Simulation summary

PdFe<sub>3</sub>Sc<sub>4</sub> in Cmmm | PET-OMat-S (machine-learned potential) (remark: doubtful: it relaxed to a cell whose proportions differ from the given one's by over 8%; without LO-TO splitting) | maximum zone-center phonon frequency (no LO-TO splitting) 290 cm^-1
Zn<sub>2</sub>AuAgZr<sub>2</sub> in P-6m2, at 2.5 GPa | GGA-PBEsol (remark: without LO-TO splitting) | maximum zone-center phonon frequency (no LO-TO splitting) 237 cm^-1